Simulation summary

compound	symmetry	case	theory	remark	result
CaSi(BO₃)₂	No. 148	substitutional Li on the Ca site (Li_Ca)	hybrid DFT (HSE06)	further charges may be stable	transition level above valence band (0/-1) 1.00 eV; transition level below conduction band (0/-1) 6.86 eV
Ta₂Ni₃S₈	No. 55	S self-interstitial (Sᵢ)	hybrid DFT (HSE06)	-	transition level above valence band (+2/0) 0.39 eV; transition level below conduction band (+2/0) 0.70 eV
Bi₂O₂Se	No. 15	O self-interstitial (Oᵢ)	hybrid DFT (HSE06)	-	transition level above valence band (+2/0) 0.73 eV; transition level below conduction band (+2/0) 0.89 eV; transition level above valence band (0/-2) 1.25 eV; transition level below conduction band (0/-2) 0.36 eV
beta-Si3N4	P63/m	Mg on Si's site next to O on N's site	DFT (r2SCAN)	the host may rearrange around Mg_Si–O_N(-3)	transition level above valence band (-1/-3) 4.86 eV
AgInTeSe	No. 9	Ag vacancy (V_Ag)	DD-RSH-CAM	-	transition level above valence band (0/-1) 0.04 eV; transition level below conduction band (0/-1) 1.17 eV
Ag₂BeSnSe₄	No. 121	Ag vacancy (V_Ag)	DD-RSH-CAM	-	transition level above valence band (0/-1) 0.05 eV; transition level below conduction band (0/-1) 0.85 eV
glassy Hf₁₈.₁₈Si₁₈.₁₈N₁₈.₁₈O₄₅.₄₅	-	substitutional Zr on the Hf site (Zr_Hf), averaged over sites	hybrid DFT (HSE06)	this method failed its lab check in oxides; a learned potential made the glass; the carrier often lies away from the defect	transition level above valence band (+1/0) 0.73 eV; transition level below conduction band (+1/0) 3.65 eV
Sr3Ga2O6	I4/mmm	N on O's site, site 8g at 0 0.5 0.08	r2SCAN with HSE06 band edges	-	transition level above valence band (0/-1) 2.15 eV; transition level below conduction band (0/-1) 0.71 eV
Mg4CdS5	I-4m2	Cr on Mg's site	hybrid DFT (HSE06)	-	transition level above valence band (+2/+1) 0.20 eV; transition level below conduction band (+2/+1) 3.54 eV; transition level above valence band (+1/0) 1.23 eV; transition level below conduction band (+1/0) 2.51 eV; transition level above valence band (0/-1) 3.19 eV; transition level below conduction band (0/-1) 0.55 eV
MgZn2O3	Imm2	interstitial Zn	r2SCAN with HSE06 band edges	further charges may be stable	transition level above valence band (+2/+1) 3.09 eV
Ba2MgB6O12	R-3	Cr on Mg's site	hybrid DFT (HSE06)	further charges may be stable	transition level above valence band (-2/-3) 6.95 eV; transition level below conduction band (-2/-3) 0.24 eV
pyrite-type PtAs₂	-	substitutional Se on the As site (Se_As)	r2SCAN with HSE06 band edges	further charges may be stable	transition level above valence band (+1/0) 0.61 eV; transition level below conduction band (+1/0) 0.00 eV
glassy Al₄₀O₆₀	-	substitutional Os on the Al site (Os_Al), averaged over sites	hybrid DFT (HSE06)	this method failed its lab check; a learned potential made the glass	transition level above valence band (+3/+2) 0.38 eV; transition level below conduction band (+3/+2) 5.09 eV; transition level above valence band (+2/+1) 1.69 eV; transition level below conduction band (+2/+1) 3.77 eV; transition level above valence band (+1/0) 2.93 eV; transition level below conduction band (+1/0) 2.54 eV
CaSc₂S₄	No. 62	S vacancy (V_S), Wyckoff position 4c at (0.47, 0.25, 0.28)	DD-RSH-CAM	further charges may be stable	transition level above valence band (+2/+1) 2.57 eV; transition level below conduction band (+2/+1) 0.10 eV
beta-RbSmMo₂O₈	-	Mo-on-Sm antisite (Mo_Sm)	DD-RSH-CAM	4f levels left out	transition level above valence band (0/-1) 6.46 eV; transition level below conduction band (0/-1) 0.64 eV
rutile SnO₂	No. 136	substitutional Cd on the Sn site (Cd_Sn)	DD-RSH-CAM	further charges may be stable	transition level above valence band (0/-1) 1.71 eV; transition level below conduction band (0/-1) 2.44 eV; transition level above valence band (-1/-2) 1.97 eV; transition level below conduction band (-1/-2) 2.18 eV